First-principles data

SrAu2O4 (space group I41/a) by SevenNet-0 (machine-learned potential) => unit cell volume 411.5 Å³, number of formula units Z 4
half-Heusler TiCoSb (space group F-43m) by r2SCAN+rVV10 => unit cell volume 198.7 Å³, number of formula units Z 4
Ni12Cu8Al3B6 (space group Fm-3m) by r²SCAN => unit cell volume (116 atoms) 1165 Å³
Ti₃NbO₈ (space group Cmmm) by WC => unit cell volume (Z = 2) 226.8 Å³